Simulation summary

We ran optPBE-vdW on Zr2NbNi2 (Immm) and found that its volume of the unit cell (10 atoms) is 175.2 Å³ and its volume per atom is 17.52 Å³. When GaAl3PAs3 (R3m) is calculated with PET-MAD-S 1.6 (machine-learned potential), the unit cell volume (hexagonal axes) is 534.7 Å³ and the number of atoms in the cell is 24. When MoW3S6 (Pm) is calculated with GFN1-xTB (tight binding), the cell volume V is 171.9 Å³ and the number of formula units Z is 1. When eldfellite (NaFeS2O8) is calculated with DFT-PBEsol, the conventional cell volume is 299.2 Å³ and the number of atoms in the cell is 24. We ran r2SCAN+rVV10 on C12H17FN2O3 (P-1) and found that its unit cell volume is 590.8 Å³ and its number of atoms in the cell is 70. When Li15Au17 (Fm-3m) is calculated with DFT-r2SCAN, the unit cell volume is 1929 Å³, the number of atoms in the cell is 128 and the volume per atom is 15.07 Å³. When B3AlSb3As (Pmm2) is calculated with DFT-PBEsol, the volume of the conventional unit cell is 153.9 Å³ and the number of atoms in the cell is 8. We ran DFT-r2SCAN on Mg2Pd6B (P-62m) and found that its unit cell volume is 127.4 Å³ and its number of atoms in the cell is 9.